Simulation summary

Experimentally, Nb2O5 (phase not stated) has a surface ionisation energy of 7.79 eV. At the HSE06 level, the (100) surface of R-Nb2O5 [C2/m] (ending in O over NbO, from the bulk band edges) shows a VBM depth below vacuum of 7.97 eV.

According to r²SCAN+rVV10, triclinic C14H14ClN3O [P-1] has an n-type DOS effective mass of 8.7 m₀, an effective density of states for electrons at T = 300 K of 6.5e+20 cm^-3, an energy separation to the next conduction band of 0.16 eV, a hole effective mass of 3.4 m₀, a hole density-of-states effective mass of 3.9 m₀ and a Nv at 300 K of 1.9e+20 cm^-3.

At the r2SCAN level, orthorhombic Ba6 Mg1 Zn5 [Cmmm] shows a volume of 35.1 Å3/atom.

At the r2SCAN level, trigonal Au4 Ga2 Mg2 Sr3 [P-3m1] shows a position of the reflectivity dip of 700 nm and a R at the reflectance dip of 63 %.

According to HSE06, the Al–H complex (Al_Si–H_i) in sinoite (Si2N2O) has an E(+/0) - E_VBM of 0.04 eV, an E_CBM - E(+/0) of 6.57 eV, an E(0/2-) - E_VBM of 4.75 eV and an E_CBM - E(0/2-) of 1.85 eV.

According to r²SCAN+rVV10, triclinic K1 S1 Sb1 Se1 [P-1] (absolute temperature 300 K) has a median heat-carrier MFP of 13 nm, a median group velocity of heat-carrying phonons of 1.7 km s⁻¹ and a τ_median of heat-conducting phonons of 8.2 ps.

At the HSE06 level, monoclinic Cl1 Dy1 H2 O2 [P21/m] (remark: 4f levels left out) shows a calculated band-gap energy of 6.26 eV.

At the r2SCAN level, orthorhombic Ru3 Ta1 [Pnma] shows a mean atoms-in-molecules (AIM) charge on Ta of 1.26 e and a mean atoms-in-molecules (AIM) charge on Ru of -0.42 e.